Calculated properties

Task: estimate the r2SCAN+U result for the manganese gold chloride MnAuCl5 [#79].
Answer: magnetic moment 0.00 μB per formula unit

Task: estimate the mBEEF result for Ti4CoAg [P4/mmm].
Answer: net moment per formula unit 0.62 μB